Simulation summary

Ir$_2$WO$_6$ in P2/c; B3LYP; magnetic moment 0.00 μB/formula unit
FeSbS in P2$_1$/c; rev-vdW-DF2; magnetic moment 0.00 μB/formula unit
TlCu3S2 in P63/mmc; HSE06; magnetic moment 0.00 μB/formula unit
Sc$_{13}$Co$_2$ in P$\bar{1}$; r2SCAN; magnetic moment 0.00 μB/formula unit
Bi$_2$CuTiS$_5$ in Cmc2$_1$; r2SCAN+rVV10; magnetic moment 0.43 μB/formula unit
Ra2BiTaO6 in R-3; r2SCAN; magnetic moment 0.00 μB/formula unit
PtSi$_2$P$_2$ in P2$_1$; r2SCAN; magnetic moment 0.00 μB/formula unit
Sc$_2$V$_5$O$_8$ in C222; r2SCAN+U; magnetic moment 0.00 μB/formula unit
low-temperature LaIr$_2$Si$_2$; r2SCAN; magnetic moment 0.00 μB/formula unit
La$_2$Cu$_2$Hg in Cmmm; r2SCAN; magnetic moment 0.00 μB/formula unit
Na$_2$CrO$_2$F in P$\bar{3}$m1; r2SCAN (remark: another spin order may be lower); magnetic moment 3.0 μB/formula unit
BaMg27B48 in P-62m; r2SCAN; magnetic moment 0.00 μB/formula unit
ScMn$_2$Ga$_4$ in I4/mmm; r2SCAN; magnetic moment 0.00 μB/formula unit
CsFe(CO3)2 in R-3; r2SCANh; magnetic moment 0.00 μB/formula unit
Lu2TeO6 in P-31c; r2SCAN; magnetic moment 0.00 μB/formula unit
TiPtP in P$\bar{6}$2m; r2SCAN; magnetic moment 0.19 μB/formula unit